Calculated properties

Within MACE-MPA-0 (machine-learned potential), In2PAs [No. 156] is found to have a unit cell volume (4 atoms) of 112.3 Å³.

Within PET-OMAD-S+D3(BJ) (machine-learned potential), HfZr2SSe5 [No. 8] is found to have a volume of the conventional unit cell (18 atoms) of 400.6 Å³.

Within MACE-MPA-0 (machine-learned potential), Ba2SiO4 [P21/m] is found to have a volume of the unit cell (14 atoms) of 261.7 Å³ and a volume per atom of 18.69 Å³.

Within r²SCAN, LaPd3 [No. 194] is found to have a unit cell volume of 150.3 Å³ and a number of atoms in the cell of 8.

Within PBE+U, Gd3ReO7 [No. 63] is found to have a cell volume (44 atoms) of 607.6 Å³.

Within GGA-PBEsol, BaCu2Sn2 [No. 12] is found to have a cell volume of 232.1 Å³ and a number of atoms in the cell of 10.

Within PET-OMat-S (machine-learned potential), VPtTe4 [No. 164] is found to have a unit cell volume (Z = 1) of 159.2 Å³.

Within AM05, cubic CsGeCl3 [Pm-3m] is found to have a volume of the conventional unit cell of 145.7 Å³ and a number of atoms in the cell of 5.

Al2TeSe [No. 164] was studied in r2SCAN+D3(BJ), where its conventional cell volume (8 atoms) equals 223.7 Å³.

In3Al3P5Sb [No. 8] was studied in HISS, where its unit cell volume equals 575.6 Å³ and its number of atoms in the cell equals 24.

Within r²SCAN, Zr4GeAs [No. 124] is found to have a unit cell volume (12 atoms) of 238.7 Å³ and a volume per atom of 19.89 Å³.

L12 DyAl3 was studied in MS-B86bl, where its cell volume V equals 76.69 Å³ and its number of formula units Z equals 1.

Within r²SCAN, Mg2BeB3CN [P3m1] is found to have a volume of the conventional unit cell (Z = 1) of 66.00 Å³.

vanadium pentafluoride (VF5) [No. 9] was studied in DFT-LDA, where its volume of the unit cell equals 287.9 Å³, its number of atoms in the cell equals 24 and its volume per atom equals 12.00 Å³.

Within HSE, UB4O8 [No. 15] is found to have a volume of the unit cell of 443.6 Å³, a number of atoms in the cell of 52 and a volume per atom of 8.530 Å³.

Within DFT-LDA, CdHgS2 [No. 156] is found to have a conventional cell volume (4 atoms) of 96.87 Å³ and a volume per atom of 24.22 Å³.

Ru3PtCu2Al2 [No. 69] was studied in GGA-PBEsol, where its unit cell volume equals 414.8 Å³, its number of formula units Z equals 4 and its volume per atom equals 12.96 Å³.

BeGeAsP [No. 9] was studied in r2SCAN+rVV10, where its unit cell volume equals 294.9 Å³ and its number of formula units Z equals 4.

Sc2ZrN [No. 71] was studied in r²SCAN, where its cell volume (Z = 2) equals 146.8 Å³ and its volume per atom equals 18.35 Å³.

Co4HfTiSi4 [No. 65] was studied in r2SCAN+rVV10, where its volume of the conventional unit cell equals 254.9 Å³ and its number of formula units Z equals 2.

Within PBE+U, Ho3GdIr14C6 [No. 191] is found to have a unit cell volume (24 atoms) of 343.9 Å³.

MgCu2O4 [No. 88] was studied in PET-OMat-S (machine-learned potential), where its unit cell volume (Z = 4) equals 278.4 Å³.

rock salt lead telluride [No. 225] was studied in SevenNet-l3i5 (machine-learned potential), where its unit-cell volume (8 atoms) equals 283.3 Å³ and its volume per atom equals 35.41 Å³.

Within AM05, BeZn3S3Se [No. 160] is found to have a unit cell volume (hexagonal axes, 24 atoms) of 452.6 Å³.

perovskite cesium calcium hydride [No. 221] was studied in r2SCAN+rVV10, where its conventional cell volume (Z = 1) equals 95.75 Å³.

TaZrC2 [No. 174] was studied in GGA-PBEsol, where its conventional cell volume equals 157.6 Å³ and its number of atoms in the cell equals 12.

Y2S2Se [No. 5] was studied in GGA-PBEsol, where its unit cell volume equals 527.7 Å³, its number of formula units Z equals 4 and its volume per atom equals 26.38 Å³.

InGa3O6 [No. 2] was studied in r²SCAN, where its unit cell volume (20 atoms) equals 228.0 Å³.

Li2ZnScInSe4S [No. 8] was studied in r²SCAN, where its cell volume equals 496.2 Å³ and its number of atoms in the cell equals 20.

MgAg2TiS4 [No. 121] was studied in r2SCAN+D3(BJ), where its unit-cell volume (16 atoms) equals 356.7 Å³.

Nb4W8TaMo [No. 38] was studied in GGA-PBE, where its volume of the conventional unit cell equals 468.0 Å³, its number of atoms in the cell equals 28 and its volume per atom equals 16.71 Å³.

Si12B4C15 [No. 217] was studied in HSE, where its cell volume V equals 619.4 Å³ and its number of formula units Z equals 2.